According to r2SCAN, Co₄ZnS₈ (F-43m, cubic) has a magnetic moment per formula unit of 0.00 μB. According to r2SCAN, MoSm₂SiO₈ (I-4, tetragonal) (remark: 4f moments left out) has a net moment of 0.00 μB/formula unit. At the r2SCAN level, ReGdH₉ (P-6m2, hexagonal) shows a net moment of 0.00 μB/formula unit. At the PBEsol+SOC level, orthorhombic CuSrO₂ shows a total magnetic moment of 0.32 μB per formula unit. According to r2SCAN+U, V₂In₂O₇ (Pnma, orthorhombic) has a total magnetic moment per formula unit of 2.00 μB. At the r2SCAN+U level, BiNiO₅As (P2₁/c, monoclinic) shows a magnetic moment per formula unit of 0.00 μB. According to r2SCAN+D4, Al₄O₁₁As₂ (R32, rhombohedral) has a net moment per formula unit of 0.00 μB. According to r2SCAN+rVV10, Mn3SiBi2 (P-1) has a magnetic moment per formula unit of 1.40 μB. At the PBE level, C1b SnAuMn shows a total spin moment of 4.1 μB per formula unit. According to r2SCAN+U, Ruddlesden-Popper strontium orthotitanate (I4/mmm, tetragonal) has a magnetic moment of 0.00 μB per formula unit. At the r2SCAN level, BeIrMo (Pnma, orthorhombic) shows a net magnetic moment of 0.00 μB/formula unit. At the r2SCAN level, Co₂Fe₁₉Ta₁₉Zr₂Sr₈Sb₂₁S₈ (Imm2, orthorhombic) shows a total spin moment of 0.00 μB per formula unit.